Calculated properties

Compound & Space group & System & Functional & Remark & Result \\
\hline
amorphous Sb49In19Te32 & - & - & r2SCAN+rVV10 & a learned potential made the glass; its conductivities tend to be high & glass-limit thermal conductivity at 300 K from Cahill's formula 0.28 W m-1 K-1; Cahill–Pohl κ$_{min}$(T → ∞) 0.28 W m-1 K-1; speed of sound (longitudinal) 2.49 km/s; transverse elastic wave velocity 1.37 km/s \\
YRuRhB$_{2}$ & No. 119 & - & r2SCAN & - & formation energy from the elements -0.7 eV/atom \\
Au3Zn8 & C2/m & - & HSE06 & - & DOS near E$_{F}$ (about ±0.4 eV) 0.181 states/eV per atom \\
ordered Ta$_{0.5}$Nb$_{0.5}$W & No. 216 & Nb-site Ti (TiNb), 1-in-8 replacement & MS0 & doubtful: it includes the strain energy of another functional's geometry & energy of substitution 0.2 eV \\
NaCuO$_{2}$ (sodium cuprate(III)) & No. 14 & - & r2SCAN+U+rVV10 & - & bulk elastic modulus 81 GPa \\
RbCdIrIBr$_{3}$Cl$_{2}$ & No. 1 & - & PBEsol & - & cell volume per atom 33 Å³/atom \\
RuRh$_{5}$Pd$_{2}$ & No. 139 & neutral Rh antisite on the Pd site (RhPd), supercell of 32 atoms & r2SCAN & - & average displacement of first-nearest-neighbor atoms away from the defect site -0.019 Å; maximum change in position of a host atom 0.021 Å \\
RbDyS$_{2}$ & No. 166 & Dy vacancy defect (VDy) & r2SCAN+rVV10 with HSE06 band edges & further charges may be stable & unpaired electron count excluding 4f shells at charge +3 0.00; unpaired electron count excluding 4f shells at charge +1 0.00; unpaired electron count excluding 4f shells at charge -2 1; unpaired electron count excluding 4f shells at charge -3 0.00 \\
PdSnTe$_{3}$ & No. 12 & - & r2SCAN+rVV10 shifted to the HSE06 gap & - & index of refraction at 25° to the a-axis for a wavelength of 589 nm 3.54; n (E ∥ b, λ = 589 nm) 4.83; principal index of refraction at λ = 589 nm with vibration direction 40° from c 4.44 \\
NbSeI3 & C2/c & - & r2SCAN+rVV10 & - & Se–Se nearest-neighbor distance 2.33 Å; minimum niobium–selenium bond distance d$_{min}$ 2.58 Å; minimum niobium–iodine bond distance d$_{min}$ 2.77 Å \\
Au$_{2}$S (gold(I) sulfide) & No. 224 & conduction-band electrons & HSE06 + spin-orbit coupling & - & thermopower at 300 K for a doping level of 1e+18 cm⁻³ -379 uV/K; thermopower at 300 K for a doping level of 1e+19 cm⁻³ -193 uV/K; thermopower at 300 K for a doping level of 1e+20 cm⁻³ -63 uV/K \\
Rb$_{2}$Au$_{3}$Tl & No. 51 & - & r2SCAN + spin-orbit coupling & The undoped crystal's own electrons and holes change the coefficient by 10 μV/K or more up to 10²⁰ per cm³ at 300 K, up to 10²⁰ at 600 K and up to 10²¹ at 900 K, and the second set's often at heavier doping and lower temperature too. Those values, of which some even have their sign reversed, hang on the overlap, and on giving electrons and holes the same relaxation time. r2SCAN can close a real gap. HSE06 gives these bands no gap & equilibrium electron-hole pair density of the undoped crystal at 300 K 1.7e+20 cm⁻³; equilibrium electron-hole pair density of the undoped crystal at 600 K 2e+20 cm⁻³; equilibrium electron-hole pair density of the undoped crystal at 900 K 2.6e+20 cm⁻³ \\